First-principles data

compound	space group	method	result
olivine lithium nickel phosphate	-	hybrid DFT (HSE06)	cell volume V (28 atoms) 275.5 Å³
MgS (magnesium sulfide)	#160	hybrid DFT (HSE06)	unit cell volume (hexagonal axes, Z = 9) 408.5 Å³
Cs$_{5}$AcTe$_{8}$	#82	r2SCAN+rVV10	conventional cell volume 1342 Å³; number of formula units Z 2
Ga$_{3}$InN$_{4}$	#215	DFT (PBEsol)	unit-cell volume 98.57 Å³; number of formula units Z 1
Be$_{2}$TeSe	#160	HSE06+D3	cell volume (hexagonal axes) 225.5 Å³; number of atoms in the cell 12
TiSiO$_{4}$ (titanium orthosilicate)	#65	DFT-LDA	cell volume 107.4 Å³; number of formula units Z 2
Sc2W3O12	Pbcn	hybrid DFT (HSE06)	cell volume V 1267 Å³; number of atoms in the cell 68
o-erbium manganite	-	CHGNet 0.3.0 (machine-learned potential)	unit-cell volume 230.6 Å³; number of atoms in the cell 20
PbCdSnTe$_{3}$	#8	PET-OMat-S (machine-learned potential)	conventional cell volume 786.7 Å³; number of atoms in the cell 24
CoPt4Cu3	P1	DFT (r2SCAN)	unit cell volume 107.4 Å³; number of atoms in the cell 8
HfTi$_{3}$Zn$_{4}$	#123	DFT (r2SCAN)	conventional cell volume 126.5 Å³; number of atoms in the cell 8
TiNbSi	P4/nmm	PET-OMat-S (machine-learned potential)	cell volume V (Z = 2) 100.5 Å³
Li$_{3}$Al(BO$_{3}$)$_{2}$	#2	DFT (r2SCAN)	cell volume (24 atoms) 227.8 Å³
Be$_{2}$As$_{2}$O$_{7}$	#8	r2SCAN+rVV10	cell volume 236.1 Å³; number of atoms in the cell 22
LaZnSi	#194	r2SCAN+D4	conventional cell volume 133.8 Å³; number of atoms in the cell 6
Cu2SeS3	R-3	DFT (PBE)	unit cell volume (hexagonal axes, 36 atoms) 623.2 Å³